First-principles data

## hexagonal NbS4Sn in P-6m2
rVV10 results
unit cell volume (Z = 1): 129.1 Å³
volume per atom: 21.51 Å³

## TiMo5 in C2/m
SOGGA11 results
unit-cell volume (Z = 2): 187.2 Å³
volume per atom: 15.60 Å³